When cubic La3YN (space group Pm-3m) is calculated with DFT (PBE), the cell volume is 143.3 Å³ and the number of atoms in the cell is 5.
We ran SCAN on BaTi2SnO6 (space group P4/mmm) and found that its conventional cell volume is 123.5 Å³ and its number of formula units Z is 1.
When AlB2-type vanadium diboride is calculated with DFT (PBEsol), the unit cell volume is 23.02 Å³, the number of atoms in the cell is 3 and the volume per atom is 7.675 Å³.
We ran r2SCAN+rVV10 on Cu2CdGeTeSe3 (space group Cm) and found that its cell volume is 385.0 Å³ and its number of atoms in the cell is 16.
We ran r2SCAN+rVV10 on Ga3S7 (space group Cc) and found that its unit cell volume (160 atoms) is 3736 Å³.
We ran DFT (r2SCAN) on α-manganese monoselenide and found that its cell volume is 159.4 Å³ and its number of atoms in the cell is 8.
We ran DFT (PBEsol) on tetragonal TaVPd2 (space group P4mm) and found that its cell volume V is 59.96 Å³, its number of atoms in the cell is 4 and its volume per atom is 14.99 Å³.
When tetragonal Pd4AuBi (space group P4/mmm) is calculated with DFT (r2SCAN), the cell volume V (Z = 2) is 202.2 Å³ and the volume per atom is 16.85 Å³.
We ran r2SCAN+rVV10 on monoclinic Cu2HgRuSe4 (space group P2_1) and found that its unit cell volume is 1558 Å³ and its number of formula units Z is 10.
When trigonal BeZn5S4Te2 (space group P3m1) is calculated with DFT (r2SCAN), the unit cell volume (Z = 1) is 257.6 Å³.
When tetragonal BaO2 (space group I4/mmm) is calculated with r2SCAN+D3(BJ)-ATM, the volume of the unit cell is 98.72 Å³ and the number of formula units Z is 2.
We ran DFT (r2SCAN) on Ru2AuGa4 (space group I4/mmm) and found that its conventional cell volume (14 atoms) is 220.2 Å³.
We ran DFT (r2SCAN) on monoclinic KBaBO3 (space group C2/m) and found that its cell volume (Z = 4) is 370.3 Å³.
When tetragonal ThTiO4 (space group I4_1/a) is calculated with DFT (r2SCAN), the cell volume V (Z = 4) is 314.2 Å³.
When PbGeSSe (space group Pmn21) is calculated with PET-OMAD-S (machine-learned potential), the volume of the conventional unit cell is 192.6 Å³ and the number of formula units Z is 2.
We ran PET-OMat-S (machine-learned potential) on La3PbN2 (space group I4/mmm) and found that its unit-cell volume (12 atoms) is 298.5 Å³.
We ran DFT (PBEsol) on Ag5Sn (space group C2) and found that its cell volume V (12 atoms) is 211.0 Å³.
We ran DFT (r2SCAN) on Ba4Pb2Bi5 (space group P2/m) and found that its unit cell volume (Z = 1) is 431.2 Å³.
We ran vdW-DF-cx on orthorhombic Al5N3O3 (space group Pmm2) and found that its conventional cell volume (Z = 1) is 125.2 Å³.
When orthorhombic GaAlNAs (space group Pmm2) is calculated with PET-MAD-S 1.6 (machine-learned potential), the unit cell volume is 64.22 Å³ and the number of atoms in the cell is 4.
We ran PET-OMat-S (machine-learned potential) on BaCd2S3 (space group Cmmm) and found that its conventional cell volume (12 atoms) is 347.8 Å³ and its volume per atom is 28.98 Å³.
We ran optB86b-vdW on In2NP (space group Pmm2) and found that its unit cell volume (12 atoms) is 243.3 Å³.
When Hf2O (space group P-3m1) is calculated with hybrid DFT (HSE06), the cell volume (3 atoms) is 45.22 Å³.
When monoclinic KCaSbBr2Cl4 (space group C2) is calculated with r2SCAN+rVV10, the unit-cell volume (18 atoms) is 577.7 Å³ and the volume per atom is 32.09 Å³.